Simulation summary

Within PBEsol+DMFT, tetragonal ZnNiY2 in P4/mmm, no. 123 is found to have an electronic specific-heat coefficient γ of 5.708 mJ/(mol K²).
Within r2SCAN, rhombohedral Pd3Ba4 in R-3m, no. 166 is found to have a ΔE_hull of 41 meV/atom, an E_coh of 3.41 eV/atom, a DOS at the Fermi level of 0.41 per eV per atom, an unrenormalised electronic heat capacity coefficient of 6.72 mJ/(mol K²) and a density of 6.20 g/cm3.
Within PBEsol+DMFT, an orthorhombic CoTiGeSi(100) slab in Pmn2_1, no. 31 (thickness t = 7.6 Å) is found to have an electronic specific-heat coefficient γ of 9.340 mJ/(mol K²).
hexagonal Sn3Au2Sc3 in P-62m, no. 189 was studied in r2SCAN, where its ΔE_hull equals 123 meV/atom, its E_coh equals 4.28 eV/atom, its DOS at the Fermi level equals 0.55 per eV per atom, its unrenormalised electronic heat capacity coefficient equals 10.40 mJ/(mol K²), its density equals 8.61 g/cm3 and its E_form (SOC) equals -0.704 eV/atom.
Within r2SCAN, tetragonal BiPt12Mg3 in P4/mmm, no. 123 is found to have a ΔE_hull of 24 meV/atom, an E_coh of 5.21 eV/atom, a DOS at the Fermi level of 0.74 per eV per atom, an unrenormalised electronic heat capacity coefficient of 28.0 mJ/(mol K²), a density of 17.28 g/cm3 and an E_form (SOC) of -0.437 eV/atom.
Within r2SCAN, monoclinic WHgO4 in C2/c, no. 15 is found to have a S_vib at 50 K of 20.4 J/(mol K), a S_vib at 100 K of 52.2 J/(mol K), a S_vib at 200 K of 106.2 J/(mol K), a S_vib at 298 K of 148.2 J/(mol K), a S_vib at 600 K of 237.0 J/(mol K) and a S_vib at 1000 K of 309.0 J/(mol K). When it is measured, the standard entropy is 154 J/(mol K) (298 K).
monoclinic Sr2SiSe2S2 in P2_1/m, no. 11 was studied in r2SCAN+rVV10, where its S_vib at 50 K equals 35.0 J/(mol K), its S_vib at 100 K equals 93.8 J/(mol K), its S_vib at 200 K equals 182.7 J/(mol K), its S_vib at 298 K equals 243.6 J/(mol K), its S_vib at 600 K equals 359.1 J/(mol K) and its S_vib at 1000 K equals 446.6 J/(mol K).
Within harmonic phonons in HSE06 (as a correction to r2SCAN's), 3C-SiC in F-43m is found to have an ω_upper/ω_lower of the lowest phonon gap (HSE06, 1 if none) of 1.17, a zero-point vibrational energy calculated with HSE06 of 113.3 meV/atom, a vibrational contribution to the entropy at T = 298 K at the HSE06 level of 16.0 J/(mol K) and a CV (298 K, harmonic, HSE06) of 26.2 J/(mol K). In experiments on it, the standard entropy is 16.6 J/(mol K) (cubic, 298 K) and the heat capacity is 27 J/(mol K) (3C, 298 K).
Within r2SCAN, harmonic, cubic ZrAg3Te4 in P-43m, no. 215 is found to have a r2SCAN first phonon gap ω_top/ω_bottom (no gap = 1) of 1.2, a zero-point energy EZP from r2SCAN phonons of 19.1 meV/atom and a harmonic vibrational entropy at 298 K from r2SCAN of 382.4 J/(mol K).
Within r2SCAN, monoclinic CaN2H4 in P2_1/c, no. 14 is found to have a S_vib at 50 K of 6.3 J/(mol K), a S_vib at 100 K of 23.8 J/(mol K), a S_vib at 200 K of 65.8 J/(mol K), a S_vib at 298 K of 101.5 J/(mol K), a S_vib at 600 K of 179.9 J/(mol K) and a S_vib at 1000 K of 247.1 J/(mol K).
Within PBEsol+DMFT, monoclinic NiCoZn2 in C2/m, no. 12 is found to have an electronic specific-heat coefficient γ of 25.404 mJ/(mol K²).
orthorhombic Co2ScCSi in Fmm2, no. 42 was studied in PBEsol+DMFT, where its electronic specific-heat coefficient γ equals 9.500 mJ/(mol K²).
Within r2SCAN+rVV10, amorphous Al74Si26 oxide (remark: a learned potential made the glass) is found to have a vibrational entropy at 300 K of 1.60 k_B per atom and a vibrational zero-point energy of 95.1 meV/atom.
Within r2SCAN, Sr2Au4Zn2Ga in I4/mmm is found to have a ΔE_hull of 112 meV/atom, an E_coh of 3.07 eV/atom, a DOS at the Fermi level of 0.36 per eV per atom, an unrenormalised electronic heat capacity coefficient of 7.74 mJ/(mol K²), a density of 9.73 g/cm3 and an E_form (SOC) of -0.505 eV/atom.
CoSnS in P21/c was studied in r2SCAN, where its S_vib at 50 K equals 5.1 J/(mol K), its S_vib at 100 K equals 21.6 J/(mol K), its S_vib at 200 K equals 54.9 J/(mol K), its S_vib at 298 K equals 80.4 J/(mol K), its S_vib at 600 K equals 129.6 J/(mol K) and its S_vib at 1000 K equals 167.1 J/(mol K).
Within r2SCAN, Cu9In4 with 7 of 36 Cu atoms replaced by Ni and 3 of 16 In atoms by Sb is found to have a volume change on formation from the elements of -11.9 %, an enthalpy of formation from the elements of -0.0415 eV/atom and an energy above competing phases of 0.060 eV/atom.
tetragonal PtCaAs in I4_1md, no. 109 was studied in r2SCAN, where its S_vib at 50 K equals 17.4 J/(mol K), its S_vib at 100 K equals 46.5 J/(mol K), its S_vib at 200 K equals 89.7 J/(mol K), its S_vib at 298 K equals 117.6 J/(mol K), its S_vib at 600 K equals 168.9 J/(mol K) and its S_vib at 1000 K equals 206.7 J/(mol K).
tetragonal In2Pt9Zr in P4/mmm, no. 123 was studied in r2SCAN, where its ΔE_hull equals 0.0 meV/atom, its E_coh equals 5.83 eV/atom, its DOS at the Fermi level equals 0.57 per eV per atom, its unrenormalised electronic heat capacity coefficient equals 16.1 mJ/(mol K²), its density equals 17.74 g/cm3 and its E_form (SOC) equals -0.658 eV/atom.
orthorhombic Ni6Zr3Ge5 in Pmmn, no. 59 was studied in r2SCAN, where its ΔE_hull equals 17 meV/atom, its E_coh equals 5.23 eV/atom, its DOS at the Fermi level equals 0.44 per eV per atom, its unrenormalised electronic heat capacity coefficient equals 14.7 mJ/(mol K²) and its density equals 8.17 g/cm3.
Within r2SCAN, orthorhombic Al4Au2Sc in Pnma, no. 62 is found to have a ΔE_hull of 22 meV/atom, an E_coh of 4.18 eV/atom, a DOS at the Fermi level of 0.26 per eV per atom, an unrenormalised electronic heat capacity coefficient of 4.27 mJ/(mol K²), a density of 7.41 g/cm3 and an E_form (SOC) of -0.609 eV/atom.
Sn0.6Al0.4Ox glass was studied in r2SCAN+rVV10 (remark: a learned potential made the glass), where its vibrational entropy at 300 K equals 2.02 k_B per atom and its vibrational zero-point energy equals 77.0 meV/atom.
Within r2SCAN+rVV10, amorphous Sn71Mg22Ga7 oxide (remark: a learned potential made the glass) is found to have a vibrational entropy at 300 K of 2.29 k_B per atom and a vibrational zero-point energy of 69.4 meV/atom.
Within r2SCAN+rVV10, monoclinic MoTa2SeS5 in Cm, no. 8 is found to have a ΔE_hull of 18 meV/atom, an E_coh of 5.61 eV/atom, a DOS at the Fermi level of 0.44 per eV per atom, an unrenormalised electronic heat capacity coefficient of 9.27 mJ/(mol K²), a density of 6.61 g/cm3 and an E_form (SOC) of -1.077 eV/atom.
Within r2SCAN, orthorhombic Ni2CaSi in Pmmn, no. 59 is found to have a ΔE_hull of 0.0 meV/atom, an E_coh of 4.56 eV/atom, a DOS at the Fermi level of 0.34 per eV per atom, an unrenormalised electronic heat capacity coefficient of 3.20 mJ/(mol K²) and a density of 4.58 g/cm3.
Within r2SCAN+U+rVV10, TiF in R-3m is found to have a ΔE_hull of 289 meV/atom, a DOS at the Fermi level of 0.14 per eV per atom, an unrenormalised electronic heat capacity coefficient of 0.66 mJ/(mol K²) and a density of 4.14 g/cm3.
rhombohedral Y3C in R-3m, no. 166 was studied in r2SCAN, where its ΔE_hull equals 56 meV/atom, its E_coh equals 5.25 eV/atom, its DOS at the Fermi level equals 0.47 per eV per atom, its unrenormalised electronic heat capacity coefficient equals 4.40 mJ/(mol K²) and its density equals 4.44 g/cm3.
ZrMoBN in Cmcm was studied in r2SCAN, harmonic, at constant volume, where its CV(298 K) from r2SCAN harmonic phonons equals 74.0 J/(mol K).
Within r2SCAN, Th2C3 in I-43d is found to have a ΔE_hull of 22 meV/atom, an E_coh of 7.32 eV/atom, a DOS at the Fermi level of 0.37 per eV per atom, an unrenormalised electronic heat capacity coefficient of 4.35 mJ/(mol K²), a density of 10.56 g/cm3 and an E_form (SOC) of -0.383 eV/atom.
Within PET-OMAD-S (machine-learned potential), trigonal InSiCN in P3m1, no. 156 is found to have a min. optical phonon freq. at Γ (imag. as negative) of 163.5 cm-1, an orientation-averaged linear thermal expansion coefficient αL(300 K) of 3.263 ppm/°C, an in-plane (⊥ c) coefficient of linear thermal expansion at 300 K of 2.574 ppm/°C, a linear thermal expansion coefficient parallel to the c axis at 300 K of 4.640 ppm/°C, a mode-averaged Grüneisen parameter at T = 300 K of 0.742 and a heat capacity Cp at 300 K of 67.36 J/(mol K).
Within r2SCAN+U, monoclinic Mn4SrO8 in C2/m, no. 12 is found to have a S_vib at 50 K of 14 J/(mol K), a S_vib at 100 K of 49 J/(mol K), a S_vib at 200 K of 135 J/(mol K), a S_vib at 298 K of 218 J/(mol K), a S_vib at 600 K of 410 J/(mol K) and a S_vib at 1000 K of 567 J/(mol K).
Within r2SCAN, monoclinic Pt2Ir2Rh in C2/m, no. 12 is found to have a ΔE_hull of 53 meV/atom, an E_coh of 6.18 eV/atom, a DOS at the Fermi level of 1.14 per eV per atom, an unrenormalised electronic heat capacity coefficient of 13.45 mJ/(mol K²), a density of 20.08 g/cm3 and an E_form (SOC) of 0.027 eV/atom.
Within r2SCAN, tetragonal Ni9EuGe4 in I4/mcm, no. 140 is found to have a ΔE_hull of 7 meV/atom, an E_coh of 4.60 eV/atom, a DOS at the Fermi level of 0.83 per eV per atom, an unrenormalised electronic heat capacity coefficient of 27.3 mJ/(mol K²) and a density of 8.87 g/cm3.